According to HSE06+SOC, conduction-band electrons in diamond-cubic germanium (Fd-3m) has a peak τ-scaled power factor σS²/τ at 300 K of 16 ×10¹⁰ W/(m K² s), a peak τ-scaled power factor σS²/τ at 600 K of 60 ×10¹⁰ W/(m K² s) and a peak τ-scaled power factor σS²/τ at 900 K of 120 ×10¹⁰ W/(m K² s). According to r2SCAN+SOC, conduction-band electrons in holmium tritelluride (Cmcm) (remark: The undoped crystal's own electrons and holes change the coefficient by 10 μV/K or more up to 10²¹ per cm³ at 300 K, up to 10²¹ at 600 K and up to 10²¹ at 900 K, and the second set's often at heavier doping and lower temperature too. Those values hang on the overlap, and on giving electrons and holes the same relaxation time. r2SCAN can close a real gap) has a peak τ-scaled power factor σS²/τ at 300 K of 0.92 ×10¹⁰ W/(m K² s), a peak τ-scaled power factor σS²/τ at 600 K of 2.6 ×10¹⁰ W/(m K² s) and a peak τ-scaled power factor σS²/τ at 900 K of 5.4 ×10¹⁰ W/(m K² s). According to HSE06+SOC, conduction-band electrons in Sn3SeS2 (P-3m1) has a maximum PF/τ at 900 K with a Seebeck coefficient of at least 100 μV/K in magnitude of 63 ×10¹⁰ W/(m K² s). According to HSE06+SOC, conduction-band electrons in AgGa5Te8 (C2) has a peak τ-scaled power factor σS²/τ at 300 K of 2.8 ×10¹⁰ W/(m K² s), a peak τ-scaled power factor σS²/τ at 600 K of 9.6 ×10¹⁰ W/(m K² s) and a peak τ-scaled power factor σS²/τ at 900 K of 18 ×10¹⁰ W/(m K² s).